Computed values

We ran DFT-HSE06 on CdBe4Te5 [I-4m2] and found that its cell volume is 492.6 Å³ and its number of atoms in the cell is 20.